Computed values

compound, space group, theory, result
Ti₁₅TaS₃₂(101̄1) surface, No. 166, DFT (r2SCAN), γ_surf 0.4 J m⁻²
FeTiF₆, No. 2, r2SCAN+U, stiffness coefficient c44 39.7 GPa; stiffness coefficient c55 37.4 GPa; stiffness coefficient c66 24.4 GPa; stiffness coefficient c14 21.5 GPa; stiffness coefficient c15 -6.4 GPa; stiffness coefficient c16 -4.5 GPa